With DFT-r2SCAN, we obtain for the (100) surface of monoclinic V₃AgO₈ (P2₁/m) (O termination above V) a tensile surface stress averaged over directions of 2.7 N/m.
Calculations on La4CoCl5 (C2/m) with r2SCAN+rVV10 yield an elastic constant (C11) of 81.6 GPa, an elastic constant (C12) of 22.4 GPa, an elastic constant (C13) of 16.3 GPa, an elastic constant (C22) of 86.2 GPa, an elastic constant (C23) of 33.2 GPa and an elastic constant (C33) of 39.1 GPa.
Calculations on Cd2TeSe (P-4m2) with DFT-HSE06 yield a bulk modulus in HSE06 of 45 GPa, a shear modulus in HSE06 of 15 GPa, a Young's modulus in HSE06 of 42 GPa, a mean sound speed of 1.87 km/s and a shear modulus of the softest plane and direction of 9.3 GPa.
Calculations on monoclinic Ag₂Pd₈Y (C2/m) with DFT-r2SCAN yield a colour CIELAB (L*) of 81, a colour CIELAB (a*) of -1, a colour CIELAB (b*) of 3 and a colour CIELAB (C*) of 3.
With r2SCAN+rVV10, we obtain for hexagonal ZnGaCN₃ (P6₃mc) a formation energy of -0.1 eV per atom.
With OFR2, we obtain for tetragonal Ru₃NbTaHf (P4mm) a density of states within about 0.2 eV of the Fermi level of 0.835 states/eV per atom.
With DFT-r2SCAN, we obtain for monoclinic Os₂Y₂Ge₂B (C2/m) a field gradient Vzz (B) of -2.30 ×10²¹ V/m², a field gradient's asymmetry (B) of 0.35, a quadrupole coupling size (B) of 2.26 MHz and a highest NQR line (B) of 1.15 MHz.
Calculations on Ba5Te4Se (Immm) (at 600 K) with r2SCAN+rVV10 yield a frequency below which heat is carried (50%) of 42 cm-1 and a frequency below which heat is carried (90%) of 79 cm-1.
With HSE06 + spin-orbit coupling, we obtain for the Ga₀.₄₃₇₅Al₀.₅₆₂₅N/GaN heterojunction on In₀.₁₂₅Ga₀.₈₇₅N(0001) (remark: this method failed a lab check: barrier for holes) a hole barrier from the first layer into the second of -0.275 eV.
Calculations on monoclinic Ca₂Ge₃O₈ (C2/m) with r2SCAN+U yield a volume of 12 Å³ per atom.
With DFT-r2SCAN, we obtain for orthorhombic digallium trisulfide (Imm2) a mean phonon frequency (Ga) of 180 cm-1 and a mean phonon frequency (S) of 263 cm-1.
With DFT-r2SCAN, we obtain for rhombohedral Ag₈Ca₃Sr (R3m) a states at the Fermi level per eV per atom of its element (Sr 4d) of 1.01, a states at the Fermi level per eV per atom of its element (Ca 3d) of 0.63 and a states at the Fermi level per eV per atom of its element (Ag 4d) of 0.067.